Simulation summary

At the PBEsol level, CaNiRuGe2 [I-4m2] shows a unit cell volume of 168.0 Å³, a number of formula units Z of 2 and a volume per atom of 16.80 Å³.
At the r2SCAN level, Nb2Ru [P-3m1] shows a unit-cell volume of 98.16 Å³ and a number of formula units Z of 2.